Calculated properties

| Crystal | Symmetry | Theory | Remark | Result |
|---|---|---|---|---|
| AgGeF5 | C2/c | DFT-r2SCAN | - | closest Ge–F contact distance 1.77 angstrom; closest Ag–F contact distance 2.53 angstrom |
| hexagonal Ca₅InAl₅ | P6̄m2, no. 187 | DFT-r2SCAN | metallic, and in good metals electrons carry most of the heat | B/G 1.70; longitudinal sound velocity 5.43 km s⁻¹; v_t 3.12 km s⁻¹; Debye sound velocity v_D 3.46 km s⁻¹; θ_D 350 K; minimum lattice contribution to the thermal conductivity 0.75 W/(m K) |
| orthorhombic Ba₄Ru₃O₁₀ | Cmce, no. 64 | rev-vdW-DF2 | - | isotropic shear modulus 46.0 GPa; E_iso 121 GPa; isotropic transverse contraction ratio 0.313; stiffness matrix element C11 178 GPa; stiffness matrix element C12 75.5 GPa; stiffness matrix element C13 70.0 GPa |
| monoclinic Li₃CoMnO₅ | C2/m, no. 12 | r²SCAN+U | - | main component V_zz of the EFG tensor at Co 1.47 ×10²¹ V/m²; electric field gradient asymmetry η at the cobalt nucleus 0.11; magnitude of the Co quadrupole coupling constant 14.9 MHz; max. NQR freq. (Co) 3.19 MHz; main component V_zz of the EFG tensor at Mn -3.53 ×10²¹ V/m²; electric field gradient asymmetry η at the manganese nucleus 0.43 |